Calculated properties

With r2SCAN+U+rVV10, we obtain for CrSrKCl6 in #163 a field gradient Vzz (K) of 0.145 ×10²¹ V/m², a field gradient's asymmetry (K) of 0.00, a quadrupole coupling size (K) of 0.211 MHz, a highest NQR line (K) of 0.106 MHz, a field gradient Vzz (Sr) of 4.60 ×10²¹ V/m² and a field gradient's asymmetry (Sr) of 0.00.
With DFT-r2SCAN, we obtain for Mo2Nb2Zr in #63 a field gradient Vzz (Zr) of -3.49 ×10²¹ V/m², a field gradient's asymmetry (Zr) of 0.31, a quadrupole coupling size (Zr) of 14.9 MHz and a highest NQR line (Zr) of 4.38 MHz.